1. ScAl3(110)/CuAlSe2(101): r2SCAN+rVV10 d_min (film–substrate) 2.37 Å, interface dipole (ID) -1.05 eV
2. Cs1 F2 O2 P1 [Pnma]: r²SCAN K0 16 GPa
3. barium lanthanum copper telluride BaLaCuTe3 [Pnma], temperature: 300: Boltzmann equation in PET-MAD, on a structure that the potential relaxed and DFT didn't ratio of coherences' conductivity κC to total lattice thermal conductivity at 300 K (Boltzmann equation, machine-learned force field) 15.22 %, MLIP-BTE ratio of four-phonon to total scattering for heat-conducting modes at T = 300 K 9.2 %, phonon mean free path at which the normalized cumulative κL reaches 0.5 (BTE with an MLFF, T = 300 K) 12.5 nm, phonon thermal conductivity along a at 300 K from the BTE with MLIP force constants 0.77 W/(m K), MLIP-BTE κl ∥ b at 300 K 1.53 W/(m K), κL,c(300 K) from MLIP + phonon BTE 0.60 W/(m K)
4. S2 Sc3 Te2(1 1 0) surface [C2/m], film thickness 10.7 Å: HSE (remark: doubtful: it includes the strain energy of another functional's geometry) surface energy σ 0.61 J/m²
5. Sr2Zn3Al intermetallic [P-6m2], (11-20)-plane biaxial strain: +2%, cell clamped out of plane: GGA-PBEsol (remark: doubtful) ΔE vs. the undeformed cell 5.128 meV/atom
6. natisite-type Na2TiGeO5: G0W0@r2SCAN, with spin-orbit coupling where it matters, averaged at 300 K, over all directions average electron effective mass me* from G0W0 3.19 m0
7. MgPd3Al2 intermetallic [P4/mmm], (1 0 0) slab, outermost layer a half-occupied layer of Pd, subsurface MgAl2: r²SCAN surface relaxation Δz of the outer Pd atoms (relative to the slab center, outward positive) -0.12 Å
8. Nb2WMo intermetallic [F-43m]: r²SCAN mean atoms-in-molecules (AIM) basin volume for Nb 15.1 Å^3, mean atoms-in-molecules (AIM) basin volume for W 19.4 Å^3, mean atoms-in-molecules (AIM) basin volume for Mo 17.2 Å^3
9. amorphous Fe60Co20B14Zr6: r²SCAN (remark: a learned potential made the glass) cv (harmonic, 100 K) 0.232 kJ/(kg K), cv (harmonic, 150 K) 0.321 kJ/(kg K), cv (harmonic, 200 K) 0.372 kJ/(kg K), cv (harmonic, 250 K) 0.403 kJ/(kg K), cv (harmonic, 300 K) 0.422 kJ/(kg K), cv (harmonic, 400 K) 0.444 kJ/(kg K)
10. barium strontium niobium oxide BaSrNb2O6 [P4/mmm]: r²SCAN color coordinate L* 58, a* 62, yellowness (b*) 54, colour coordinate C* (CIELAB) 82
11. FeZn3 intermetallic [Pm-3m]: r²SCAN real permittivity ε′ at 633 nm 3.3, imaginary part of the relative permittivity at 633 nm 17
12. tantalum nickel silicide TaNiSi [F-43m], (001)-plane biaxial strain: -1%: HISS calculated Eg 0.00 eV